First-principles data

Q: What does r²SCAN+U+rVV10 give for NH$_{4}$V(HPO$_{3}$)$_{2}$ (space group Cmc2$_{1}$)?
A: The cell volume V is 612.5 Å³ and the number of atoms in the cell is 64.